DFT results

PET-OMAD-S (machine-learned potential) predicts that alpha-cristobalite-like CO2 [P41212] has a unit cell volume (Z = 4) of 90.33 Å³.
r2SCAN+SOC predicts that Ga7P4Sb3 [R3] has a unit cell volume (hexagonal axes) of 988.5 Å³, a number of formula units Z of 3 and a volume per atom of 23.54 Å³.
r2SCAN+rVV10 predicts that CuAuO(SeO3) [P-1] has a unit cell volume of 184.1 Å³, a number of formula units Z of 2 and a volume per atom of 13.15 Å³.
PBEsol predicts that TaW2 [P-3m1] has a unit cell volume (3 atoms) of 48.62 Å³ and a volume per atom of 16.21 Å³.
r²SCAN gives Tl2CuBrF3 [Aea2] a unit cell volume of 597.0 Å³, a number of atoms in the cell of 28 and a volume per atom of 21.32 Å³.
revPBE predicts that fcc Cu has a unit cell volume of 49.27 Å³, a number of atoms in the cell of 4 and a volume per atom of 12.32 Å³.
r²SCAN gives La3Cu2 [I4/mmm] a unit cell volume of 269.7 Å³, a number of atoms in the cell of 10 and a volume per atom of 26.97 Å³.
PBE predicts that PbZnSe2 [R3m] has a unit cell volume (hexagonal axes, Z = 3) of 378.6 Å³.
PET-OMat-S+D3(BJ) (machine-learned potential) gives K5SrCaP3 [I-4m2] a unit cell volume (20 atoms) of 628.0 Å³ and a volume per atom of 31.40 Å³.
PET-MAD-S 1.6 (machine-learned potential) predicts that AgZn2AlSe2S2 [Fmm2] has a unit cell volume (32 atoms) of 703.0 Å³.
PBEsol predicts that GaBN2 [R3m] has a unit cell volume (hexagonal axes) of 205.3 Å³ and a number of formula units Z of 6.
LDA gives ordered PbS0.5Se0.5 [R-3m] a unit cell volume (hexagonal axes, 12 atoms) of 309.0 Å³ and a volume per atom of 25.75 Å³.